Calculated properties

Task: estimate the DFT-LDA result for Cs2PdHg2Cl8 (C2/m) (remark: doubtful: it includes the strain energy of another functional's geometry).
Answer: formation energy from the elements -1.25 eV/atom

Task: estimate the r2SCAN meta-GGA result for Y2Zn2Ga (C2/m).
Answer: free-carrier plasma energy without interband screening 2.76 eV, lowest bare plasma energy over all polarisations 2.39 eV, lowest bulk plasmon energy 13.35 eV, plasmonic figure of merit −ε′/ε″ at 633 nm 0.29, solar absorptivity of the opaque material 43 % and visible light transmission (VLT) through a 10 nm film 35 %

Task: estimate the r2SCAN+U result for RbFe2F6 (Pnma).
Answer: bulk elastic modulus 41 GPa

Q: What does HSE06 + spin-orbit coupling give for valence-band holes in Ba2OSe (P4/nmm)?
A: The thermopower S with 1e+18 carriers/cm³ at 300 K is 608 μV/K, the thermopower S with 1e+19 carriers/cm³ at 300 K is 410 μV/K, the thermopower S with 1e+20 carriers/cm³ at 300 K is 221 μV/K and the thermopower S with 1e+21 carriers/cm³ at 300 K is 82 μV/K.